{"compound": "CeRhIn", "space_group": "P6̄2m, #189", "method": "r²SCAN", "ρ [g cm⁻³]": 8.88}
{"compound": "ReB2-type MnB2", "space_group": "P63/mmc", "measured": "MnB2 (hexagonal, P6/mmm): density 5.3 g/cm³ (298 K)", "method": "r²SCAN", "ρ [g cm⁻³]": 5.53, "E_coh per atom [eV/atom]": 5.44, "D(EF) [per eV per atom]": 0.231}
{"compound": "ThFeC", "space_group": "P4₂/mmc, #131", "method": "r²SCAN", "ρ [g cm⁻³]": 9.56, "energy relative to competing phases [meV per atom]": 41, "E_coh per atom [eV/atom]": 6.34, "D(EF) [per eV per atom]": 0.41}
{"compound": "Ca₂ScSbN₄", "space_group": "P4₁22, #91", "method": "r²SCAN+rVV10", "ρ [g cm⁻³]": 4.93, "E_coh per atom [eV/atom]": 4.92}
{"compound": "CaY₃Mg₂", "space_group": "P4/mmm, #123", "method": "r²SCAN", "ρ [g cm⁻³]": 3.17}
{"compound": "CsKNbVN₄", "space_group": "Pmm2, #25", "system": "2/2 superlattice", "method": "HSE06", "ρ [g cm⁻³]": 3.984, "mean nearest-neighbour (NN) spacing [Å]": 2.200, "a-axis lattice constant [Å]": 6.008, "unit-cell parameter b [Å]": 6.010, "c-axis lattice parameter [Å]": 8.586, "average distance from V to its 4 nearest neighbors [Å]": 1.787}
{"compound": "amorphous Sb16Te76Se8", "method": "r²SCAN+rVV10", "remark": "a learned potential made the glass", "mass density [g cm⁻³]": 5.81}
{"compound": "Bi₂TiO₅", "space_group": "Cmc2₁, #36", "method": "r²SCAN", "ρ [g cm⁻³]": 7.30, "energy relative to competing phases [meV per atom]": 14, "E_coh per atom [eV/atom]": 5.00}
{"compound": "AlPSe₂S₂", "space_group": "P222, #16", "method": "r²SCAN+rVV10", "ρ [g cm⁻³]": 2.86}
{"compound": "CuZrTiO5", "space_group": "P212121", "method": "r²SCAN+U+rVV10", "ρ [g cm⁻³]": 5.34, "energy relative to competing phases [meV per atom]": 26}
{"compound": "ThGe4S6", "space_group": "P-1", "method": "r²SCAN+rVV10", "ρ [g cm⁻³]": 4.27, "energy relative to competing phases [meV per atom]": 128, "E_coh per atom [eV/atom]": 4.46}
{"compound": "Cu2InSbO6", "space_group": "R3", "method": "r²SCAN", "ρ [g cm⁻³]": 6.831, "mean nearest-neighbour (NN) spacing [Å]": 2.018, "a-axis lattice constant [Å]": 5.233, "c-axis lattice parameter [Å]": 14.14, "average distance from the Cu site to its 6 nearest neighbors [Å]": 2.097}